DFT results

1. C₂₈H₄₀Cl₄N₂Nb (space group P1): r2SCAN+rVV10 energy above the convex hull 110 meV atom⁻¹, cohesive energy 4.62 eV atom⁻¹, density ρ 1.47 g/cm^3
2. Sr3Cr2TiO9 (space group C2): r2SCAN+U energy above the convex hull 17 meV atom⁻¹, density ρ 5.42 g/cm^3
3. PtSi4P4 (space group P1): DFT (r2SCAN) energy above the convex hull 79 meV atom⁻¹, cohesive energy 4.50 eV atom⁻¹, density ρ 4.44 g/cm^3, ΔE_f with SOC -0.291 eV atom⁻¹
4. rubidium potassium bromide Rb₃K₅Br₈ (space group R3̄m): r2SCAN+rVV10 energy above the convex hull 4 meV atom⁻¹, cohesive energy 3.16 eV atom⁻¹, density ρ 3.07 g/cm^3
5. C26H26Cl4P2W (space group P-1): r2SCAN+rVV10 energy above the convex hull 128 meV atom⁻¹, cohesive energy 4.91 eV atom⁻¹, density ρ 1.89 g/cm^3, ΔE_f with SOC -0.128 eV atom⁻¹
6. rubidium thallium lead bromide Rb₂Tl₂PbBr₆ (space group C2/m): r2SCAN+rVV10 energy above the convex hull 48 meV atom⁻¹, cohesive energy 2.99 eV atom⁻¹, density ρ 4.93 g/cm^3, ΔE_f with SOC -1.267 eV atom⁻¹
7. thallium bismuth chromium oxide TlBiCr₂O₈ (space group P3̄): DFT (r2SCAN) energy above the convex hull 0.0 meV atom⁻¹, cohesive energy 4.48 eV atom⁻¹, density ρ 5.23 g/cm^3, ΔE_f with SOC -1.574 eV atom⁻¹
8. LuPuO4 (space group P4/mmm): r2SCAN+U energy above the convex hull 1 meV atom⁻¹, density ρ 10.98 g/cm^3
9. CuFeO(PO₄) (space group Pnma): r2SCAN+U energy above the convex hull 0.0 meV atom⁻¹, density ρ 4.41 g/cm^3
10. sodium barium plutonium oxide Na₂BaPu₂O₇ (space group I4/mmm): DFT (r2SCAN) energy above the convex hull 53 meV atom⁻¹, cohesive energy 5.36 eV atom⁻¹, density ρ 7.00 g/cm^3
11. calcium technetium oxide Ca₆Tc₃O₁₄ (space group P3): DFT (r2SCAN) energy above the convex hull 62 meV atom⁻¹, cohesive energy 5.57 eV atom⁻¹, density ρ 4.10 g/cm^3
12. NH₄Cu(HSeO₃)₂Cl (space group Pnma): DFT (r2SCAN) energy above the convex hull 45 meV atom⁻¹, cohesive energy 3.50 eV atom⁻¹, density ρ 3.14 g/cm^3
13. cesium nickel bromide Cs₂NiBr₅ (space group I4mm): r2SCAN+U+rVV10 energy above the convex hull 100 meV atom⁻¹, density ρ 4.18 g/cm^3
14. KBaInSb2 (space group C2/m): r2SCAN+rVV10 energy above the convex hull 69 meV atom⁻¹, cohesive energy 3.01 eV atom⁻¹, density ρ 4.44 g/cm^3, ΔE_f with SOC -0.737 eV atom⁻¹
15. C₉H₈INO₂S (space group P1̄): r2SCAN+rVV10 energy above the convex hull 296 meV atom⁻¹, cohesive energy 4.82 eV atom⁻¹, density ρ 2.06 g/cm^3, ΔE_f with SOC -0.130 eV atom⁻¹
16. TlGd(CO₃)₂ (space group C2/c): DFT (r2SCAN) energy above the convex hull 0.0 meV atom⁻¹, cohesive energy 5.90 eV atom⁻¹, density ρ 5.77 g/cm^3, ΔE_f with SOC -2.039 eV atom⁻¹
17. potassium lutetium nickel oxide KLuNiO₃ (space group Cmcm): r2SCAN+U energy above the convex hull 186 meV atom⁻¹, density ρ 5.65 g/cm^3
18. cesium potassium mercury bromide CsK₂HgBr₅ (space group Immm): r2SCAN+rVV10 energy above the convex hull 36 meV atom⁻¹, cohesive energy 2.70 eV atom⁻¹, density ρ 4.11 g/cm^3, ΔE_f with SOC -1.498 eV atom⁻¹
19. barium tantalum oxide Ba₄Ta₂O₉ (space group C2/c): DFT (r2SCAN) energy above the convex hull 20 meV atom⁻¹, cohesive energy 6.52 eV atom⁻¹, density ρ 7.02 g/cm^3, ΔE_f with SOC -3.211 eV atom⁻¹
20. sodium cerium neptunium nitride Na₂CeNpN₄ (space group P2/m): DFT (r2SCAN) energy above the convex hull 0.0 meV atom⁻¹, cohesive energy 4.82 eV atom⁻¹, density ρ 6.64 g/cm^3, ΔE_f with SOC -1.140 eV atom⁻¹
21. CaAu2Br8 (space group I422): r2SCAN+rVV10 energy above the convex hull 27 meV atom⁻¹, cohesive energy 2.70 eV atom⁻¹, density ρ 5.47 g/cm^3, ΔE_f with SOC -0.725 eV atom⁻¹
22. C16H15NO4 (space group P-1): r2SCAN+rVV10 energy above the convex hull 194 meV atom⁻¹, cohesive energy 5.09 eV atom⁻¹, density ρ 1.49 g/cm^3
23. C₁₆H₁₂N₈PdPtS₄ (space group C2/m): r2SCAN+rVV10 energy above the convex hull 377 meV atom⁻¹, cohesive energy 4.90 eV atom⁻¹, density ρ 2.17 g/cm^3, ΔE_f with SOC 0.166 eV atom⁻¹
24. cesium bismuth beryllium bromide CsBiBe₂Br₈ (space group R3̄): r2SCAN+rVV10 energy above the convex hull 26 meV atom⁻¹, cohesive energy 3.10 eV atom⁻¹, density ρ 4.59 g/cm^3, ΔE_f with SOC -1.157 eV atom⁻¹